Computed values

Crystal & Space group & Theory & DOS at the Fermi level [per eV per atom] \\
\hline
Y₂VIr₄Ge₃ & P-4m2 & r²SCAN & 0.54 \\
NiMnS₃ & R-3 & r²SCAN & 0.048 \\
YRh₂Au & P4/mmm & r²SCAN & 0.77 \\
PtZn₂Ga & C2/m & r²SCAN & 0.23 \\